Simulation summary

amorphous SiO2/largely crystalline HfO2 with an oxide layer of 75% Ac and 25% Ce / r²SCAN (remark: a learned potential made the glass) / Vt shift -0.518 V / thickness increment Δt 3.265 Å / ΔE per cation vs. crystalline oxide -0.410 eV
CuCd2AlTe4 (space group I-42m), Te vacancy / the study of a defect (r²SCAN+rVV10, against HSE06's band edges) / mid-gap defect formation energy in the most favourable chemical-potential limit 2.49 eV